Simulation summary

r2SCAN+U run on cubic WO2 (tungsten dioxide) (Fm-3m), temperature: 300 (remark: without scattering by spins) finished: phonon thermal conductivity κ_ph in the direction where it is highest, from the Boltzmann equation with r2SCAN+U at 300 K = 45.19 W/m·K, average κ_L at 300 K without isotope scattering (r2SCAN+U, phonon BTE) = 45.92 W/m·K, r2SCAN+U phonon thermal conductivity in the a direction at 300 K from Boltzmann transport theory = 45.19 W/m·K, b-axis lattice thermal conductivity κ_l at T = 300 K from Boltzmann transport theory at the r²SCAN+U level = 45.19 W/m·K, phonon thermal conductivity in the c direction at 300 K from the BTE with r2SCAN+U force constants = 45.19 W/m·K